Q: What does DFT-r2SCAN give for H<sub>6</sub>MnNaSr<sub>2</sub> [Fm-3m]?
A: The computed E<sub>g</sub>^dir is 1.48 eV.